Simulation summary

We ran r²SCAN+rVV10 on K6CoSe4 [P63mc] and found that its unit cell volume (22 atoms) is 690.1 Å³. We ran rVV10 on PdPtS₄Cl₄ [P-1] and found that its unit cell volume is 212.8 Å³ and its number of formula units Z is 1. When LiMoOsAl [F-43m] is calculated with mBEEF, the unit cell volume is 214.5 Å³ and the number of formula units Z is 4. When Hg2PI [P3m1] is calculated with DFT (LDA), the unit cell volume is 119.4 Å³ and the number of formula units Z is 1. When InGaBSb₃ [P3m1] is calculated with PET-OMAD-S (machine-learned potential), the unit cell volume is 159.1 Å³ and the number of formula units Z is 1. We ran optB88-vdW on Mg₃IrNi₂In₃ [P-62m] and found that its unit cell volume (9 atoms) is 157.5 Å³. We ran PET-OMat-S (machine-learned potential) on Cr3Cu [P63/mmc] and found that its unit cell volume (Z = 2) is 93.98 Å³. When AlB2-type ScB₂ is calculated with AM05, the unit cell volume is 29.52 Å³, the number of atoms in the cell is 3 and the volume per atom is 9.838 Å³. We ran hybrid DFT (HSE06) on Zr4FeNiSb2 [Pm] and found that its unit cell volume (8 atoms) is 157.4 Å³. We ran DFT-PBEsol on YScP [Pnma] and found that its unit cell volume is 241.2 Å³ and its number of formula units Z is 4. When Fe₂OSe [R-3m] is calculated with DFT-PBEsol (remark: not the ground state), the unit cell volume (hexagonal axes) is 147.7 Å³ and the number of atoms in the cell is 12. When Ba₂GaSbO [P2₁/m] is calculated with r²SCAN+rVV10, the unit cell volume (Z = 2) is 298.6 Å³.